compound & space group & theory & ΔE_hull [meV per atom] & atomization energy per atom [eV atom⁻¹] & total density of states (TDOS) at EF [per eV per atom] & band-structure Sommerfeld coefficient γ_band [mJ/(mol K²)] & crystallographic density Dx [g/cm3] & formation energy with SOC [eV atom⁻¹] \\
\hline
Ta3Nb4Mn & P4/mmm & r2SCAN meta-GGA & 69 & 6.57 & 1.17 & 22.16 & 11.54 & 0.031 \\
La₂Rh₃AuAs₄ & P4̄m2, No. 115 & r2SCAN meta-GGA & 50 & 4.88 & 0.48 & 11.3 & 9.34 & -0.971 \\